YScCuZn (space group No. 216)
functional: DFT (r2SCAN)
bulk modulus: 77 GPa

K2SnTe2S (space group C2/m)
functional: r2SCAN+rVV10
energy above hull: 69 meV/atom
cohesive energy: 3.09 eV/atom
density: 3.57 g/cm³
formation energy with spin-orbit coupling: -0.854 eV/atom

TaVO5 (space group P21/c), V on Ta's site, site 4e at 0.06 0.25 0.36, in the growth that favours it most
functional: r2SCAN with HSE06 band edges
formation energy with Fermi level at valence band top (charge +3): -2.57 eV
formation energy with Fermi level at valence band top (charge 0): 0.58 eV
formation energy with Fermi level at valence band top (charge -1): 3.18 eV
formation energy with Fermi level at valence band top (charge -2): 6.19 eV

Ti$_4$Fe (space group No. 87), at 6 GPa
functional: hybrid DFT (HSE06)
remark: without LO-TO splitting
highest zone-center phonon: 323 cm⁻¹

sulvanite Cu$_3$VS$_4$ (space group No. 215), point defect Va$_\text{V}$
functional: r2SCAN with HSE06 band edges
unpaired electrons (charge +1): 0.00
unpaired electrons (charge 0): 1
unpaired electrons (charge -1): 2
unpaired electrons (charge -2): 3

Ag$_4$Zn$_2$Al$_3$ (space group No. 12)
functional: DFT (r2SCAN)
permittivity at 633 nm (ε1): -14
permittivity at 633 nm (ε2): 28

Mg6Si2N (space group Fm-3m)
functional: DFT-PBEsol
volume: 16.7 Å³ per atom

BaLaCuS3 (space group Pnma)
functional: r2SCAN + SOC
valence spin splitting: 0.00 meV
valence spin splitting coefficient α: 0.00 eV Å
conduction spin splitting: 0.00 meV
conduction spin splitting coefficient α: 0.00 eV Å